Cs₂RhNp₂Se₆ in P-1 by r2SCAN+rVV10 => band centre from the Fermi level (filled shells, Np 5f) -0.98 eV, electrons per atom (filled shells, Se 4p) 4.6, band centre from the Fermi level (filled shells, Se 4p) -2.84 eV
Tb₂S₃ in Pnma, Mg at the Tb position, 4c position, (x, y, z) = (0.01, 0.25, 0.19), growth chemical potentials minimizing the defect's E_form by r2SCAN with HSE06 band edges => formation energy with Fermi level in mid gap 1.06 eV
Rh₂Cu₅ in P-1, neutral H interstitial, supercell of 28 atoms by optPBE-vdW => density of states within about 0.4 eV of the Fermi level 0.886 states/eV per atom
YZrAs₂ in R-3m by DFT (r2SCAN) => lowest optical phonon at the zone centre (negative if imaginary) 133.8 cm⁻¹